Calculated properties

HSE06 hybrid DFT predicts that monoclinic Hg3S2Se in Cc, no. 9 has a calculated band gap of 0.17 eV. r2SCAN+rVV10 gives a dilute Cu solute in cubic Tb4Sb3 in I-43d, no. 220 (remark: it replaces Sb; with a chemical potential of -2.51 eV for the replaced atom) an impurity solution energy relative to its pure element of 0.31 eV. r2SCAN+rVV10 predicts that monoclinic IrSiTe in P21/c, no. 14 (NSP calculation) has an average volume per atom of 19.3 Å³/atom. r2SCAN with HSE06 band edges predicts that N on O's site in LiInMo3O8 in P3m1 (site 3d at 0.5 0.5 0.32, in the growth that favours it most) has an E_form (EF at midgap) of 1.15 eV. r2SCAN+rVV10 predicts that bcc Ta (110) grown on cubic Sc2O3 (110), fit 2 has a shortest distance across the interface of 2.01 Å and an interfacial dipole of 2.93 eV. r2SCAN+U gives orthorhombic MnSeO4 in Pnma, no. 62 (300 K) an a-axis phonon thermal conductivity κph of 2.0 W/mK, a κ_lat (b axis) of 1.7 W/mK and a LTC along the c-axis of 1.5 W/mK. r2SCAN+rVV10 gives R-3 CaSnF6(01-12) on 4H SiC(10-10) an interfacial work of separation of 2.19 J/m², a shortest distance across the interface of 1.63 Å and an interfacial dipole of 0.66 eV. r2SCAN meta-GGA gives tetragonal PtNi4 in I4/mmm, no. 139 (NSP calculation) an average volume per atom of 11.5 Å³/atom. r2SCAN+U+rVV10 predicts that trigonal Cs3KCr2Br9 in P-3m1, no. 164 has a fully spin-polarised energy range at the top of the valence band of 1.33 eV and an absolute difference between majority- and minority-spin CBM energies of 2.31 eV. the study of a defect in HSE06 (with r2SCAN's lattice and size correction) gives interstitial H in Al2SbP in I-42d a depth of the defect donor level from the conduction band edge (HSE06 hybrid functional) of 0.97 eV, an acceptor transition level of the defect above the valence band maximum (HSE06) of 0.85 eV, a HSE06 depth of the defect's deepest level from the nearer band edge of 0.85 eV and a formation energy of interstitial H⁺ at the valence band maximum (HSE06, relative to H2 gas) of 1.03 eV. r2SCAN meta-GGA predicts that orthorhombic CaLaFe2O6 in Pmn21, no. 31 has a convex hull distance ΔE_hull of 5 meV/atom, a cohesive energy per atom of 5.77 eV per atom and a D_calc of 5.64 g/cm³. r2SCAN meta-GGA gives the (001) surface of Zr6Zn5In in Immm (6.5 Å film) a WF of 3.86 eV. HSE06 hybrid DFT predicts that monoclinic KMnGa2(PO4)3·2H2O in C2/c, no. 15 has a calculated band gap of 4.82 eV. r2SCAN+U+rVV10 shifted to the HSE06 gap predicts that monoclinic KBaMnCl5 in C2/c, no. 15 has a long-wavelength refractive index of 1.60, an optical permittivity ε_opt of 2.56, an index of refraction n for 589 nm light of 1.62, a long-wavelength birefringence of 0.020, a birefringence (λ = 589 nm) of 0.021 and a constringence of 43. r2SCAN meta-GGA predicts that orthorhombic HfTaN3 in Pnma, no. 62 has a ΔHf of -1.49 eV per atom. r2SCAN meta-GGA predicts that tetragonal ScNiAs2 in P4/nmm, no. 129 has an unscreened plasma frequency of 4.12 eV, a Fermi-surface rms average of vF of 3.59 ×10⁵ m/s, an electrical resistivity times electron MFP of 12.4 ×10⁻¹⁶ Ω m², a min. plasma freq. of 3.10 eV, an ωp,max of 4.55 eV and a ρ0λ along the best axis of 10.3 ×10⁻¹⁶ Ω m².